DFT results

K3MnO3I (P6_3/m)
functional: r²SCAN+rVV10
E_form: -1.92 eV/atom

Ti2Fe3Si (P6_3/mmc), u: 5.6, j: 0.76, double counting: fixed, kelvin: 600
functional: PBEsol+DMFT at 600 K with U = 5.6 eV, J = 0.76 eV and a fixed double counting
smaller of the magnetic-ion shares of the valence and conduction band edge states in DMFT, taken as 0 when no gap exists or a wide band sets it: 0.0 %

c-TiS2, at a pressure of 6 GPa
functional: GGA-PBE
frequency of the lowest Γ-point optical mode (negative values denote imaginary frequencies): 98.41 cm⁻¹

Li3AuH4O4 (Cm), ultrathin sheet, 2-layer slab
functional: MACE-MPA-0+D3(BJ) (machine-learned potential)
cleavage energy E_cl: 1.14 J m-2